Calculated properties

r2SCAN shifted to the HSE06 gap gives Eu$_5$SiO$_4$Cl$_6$ [C2/c, #15] a n(589 nm) at 37° from the a axis of 1.88, a n$_b$(589 nm) of 1.89 and a n (λ = 589 nm, E at 23° to c) of 1.90. r2SCAN shifted to the HSE06 gap predicts that AlO(OH) [Pmn21] has an index of refraction along a at a wavelength of 589 nm of 1.68, a n$_b$(589 nm) of 1.73 and a n$_c$(589 nm) of 1.70. In the lab, AlO(OH) (boehmite, Cmcm) shows a refractive index of 1.66 (average index) and a refractive index of 1.66 (at 589 nm, average over directions).